Simulation summary

At the r2SCAN with HSE06 band edges level, Ba-site K in Ba$_4$B$_2$ON$_4$ [Cmce] (Wyckoff position 8f (0, 0.19, 0.31), at the chemical potential limit most favorable to the defect) (remark: further charges may be stable) shows a formation energy E$_f$ of the defect with charge 0 for a Fermi level at the top of the valence band of 2.10 eV and a formation energy E$_f$ of the defect with charge -1 for a Fermi level at the top of the valence band of 2.67 eV.
At the r2SCAN with HSE06 band edges level, N on Ge's site in Rb3AuGe4 [Pmmn] (site 4f at 0.55 0.25 0.56, in the growth that favours it most) shows a formation energy E$_f$ of the defect with charge +1 for a Fermi level at the top of the valence band of 1.58 eV.
According to r2SCAN with HSE06 band edges, S-site F in AgTaS$_3$ [Cmcm] (Wyckoff position 4c at (0, 0.9, 0.25), growth conditions giving the defect its lowest formation energy) has a formation energy E$_f$ of the defect with charge +1 for a Fermi level at the top of the valence band of 1.07 eV and a formation energy E$_f$ of the defect with charge 0 for a Fermi level at the top of the valence band of 1.43 eV.
According to r2SCAN with HSE06 band edges, interstitial H in Ca2P2S6 [P21/c] (in the growth that favours it most) (remark: further charges may be stable) has a formation energy E$_f$ of the defect with charge +1 for a Fermi level at the top of the valence band of -0.36 eV, a formation energy E$_f$ of the defect with charge 0 for a Fermi level at the top of the valence band of 2.29 eV and a formation energy E$_f$ of the defect with charge -1 for a Fermi level at the top of the valence band of 4.31 eV.
According to r2SCAN with HSE06 band edges, Pb on Bi's site in Bi25GaO39 [P1] (site 1a at 0.25 0.07 0.58, in the growth that favours it most) (remark: further charges may be stable) has a formation energy E$_f$ of the defect with charge +1 for a Fermi level at the top of the valence band of 0.77 eV, a formation energy E$_f$ of the defect with charge 0 for a Fermi level at the top of the valence band of 1.23 eV and a formation energy E$_f$ of the defect with charge -1 for a Fermi level at the top of the valence band of 1.83 eV.
At the r2SCAN with HSE06 band edges level, As-site Ge in nowackiite (Cu$_6$Zn$_3$As$_4$S$_{12}$) (3a (0, 0, 0.31), allowed μ$_i$ giving the lowest defect ΔH$_f$) shows a formation energy E$_f$ of the defect with charge 0 for a Fermi level at the top of the valence band of 1.06 eV and a formation energy E$_f$ of the defect with charge -1 for a Fermi level at the top of the valence band of 1.13 eV.
At the r2SCAN with HSE06 band edges level, Al on Mg's site in Mg6GeO8 [Fm-3m] (in the growth that favours it most) (remark: further charges may be stable) shows a formation energy E$_f$ of the defect with charge +1 for a Fermi level at the top of the valence band of -2.74 eV and a formation energy E$_f$ of the defect with charge -1 for a Fermi level at the top of the valence band of 9.36 eV.
According to r2SCAN with HSE06 band edges, N on O's site in LaCuOSe [P4/nmm] (in the growth that favours it most) has a formation energy E$_f$ of the defect with charge 0 for a Fermi level at the top of the valence band of 2.94 eV and a formation energy E$_f$ of the defect with charge -1 for a Fermi level at the top of the valence band of 2.98 eV.
At the r2SCAN with HSE06 band edges level, Sn on Bi's site in Bi3Al5O12 [Ia-3d] (in the growth that favours it most) shows a formation energy E$_f$ of the defect with charge 0 for a Fermi level at the top of the valence band of 2.21 eV and a formation energy E$_f$ of the defect with charge -1 for a Fermi level at the top of the valence band of 4.39 eV.
At the r2SCAN+rVV10 with HSE06 band edges level, Zn on Cd's site in CdZnSe2 [Pmn21] (in the growth that favours it most) shows a formation energy E$_f$ of the defect with charge 0 for a Fermi level at the top of the valence band of 0.00 eV.
At the r2SCAN+rVV10 with HSE06 band edges level, S-site F in Mo$_2$Se$_3$S [P3m1] (in the growth limit that most favours this defect) shows a formation energy E$_f$ of the defect with charge +1 for a Fermi level at the top of the valence band of 0.98 eV, a formation energy E$_f$ of the defect with charge 0 for a Fermi level at the top of the valence band of 1.50 eV and a formation energy E$_f$ of the defect with charge -1 for a Fermi level at the top of the valence band of 2.84 eV.
According to r2SCAN with HSE06 band edges, N on O's site in HfZrO4 [Cmmm] (site 4g at 0.3 0 0, in the growth that favours it most) has a formation energy E$_f$ of the defect with charge +2 for a Fermi level at the top of the valence band of -0.27 eV, a formation energy E$_f$ of the defect with charge 0 for a Fermi level at the top of the valence band of 2.17 eV and a formation energy E$_f$ of the defect with charge -1 for a Fermi level at the top of the valence band of 3.96 eV.
According to r2SCAN with HSE06 band edges, interstitial O in HfOS [P213] (in the growth that favours it most) has a formation energy E$_f$ of the defect with charge +2 for a Fermi level at the top of the valence band of 1.95 eV, a formation energy E$_f$ of the defect with charge +1 for a Fermi level at the top of the valence band of 2.41 eV, a formation energy E$_f$ of the defect with charge 0 for a Fermi level at the top of the valence band of 2.93 eV, a formation energy E$_f$ of the defect with charge -1 for a Fermi level at the top of the valence band of 6.20 eV and a formation energy E$_f$ of the defect with charge -2 for a Fermi level at the top of the valence band of 8.77 eV.
According to r2SCAN with HSE06 band edges, Sc-site Mg in Sr$_2$ScGaS$_5$ [Cmc2$_1$] (in the growth limit that most favours this defect) has a formation energy E$_f$ of the defect with charge +1 for a Fermi level at the top of the valence band of 0.56 eV, a formation energy E$_f$ of the defect with charge 0 for a Fermi level at the top of the valence band of 1.06 eV and a formation energy E$_f$ of the defect with charge -1 for a Fermi level at the top of the valence band of 1.71 eV.
At the r2SCAN with HSE06 band edges level, Si-site Al in AgCuCdSiS$_4$ [I-4] (in the growth limit that most favours this defect) shows a formation energy E$_f$ of the defect with charge 0 for a Fermi level at the top of the valence band of 1.18 eV and a formation energy E$_f$ of the defect with charge -1 for a Fermi level at the top of the valence band of 1.34 eV.
At the r2SCAN with HSE06 band edges level, an O interstitial in Ba$_3$Hf$_2$O$_7$ [I4/mmm] (in the growth limit that most favours this defect) shows a formation energy E$_f$ of the defect with charge +2 for a Fermi level at the top of the valence band of 2.56 eV, a formation energy E$_f$ of the defect with charge +1 for a Fermi level at the top of the valence band of 1.62 eV, a formation energy E$_f$ of the defect with charge 0 for a Fermi level at the top of the valence band of 1.61 eV, a formation energy E$_f$ of the defect with charge -1 for a Fermi level at the top of the valence band of 4.51 eV and a formation energy E$_f$ of the defect with charge -2 for a Fermi level at the top of the valence band of 6.61 eV.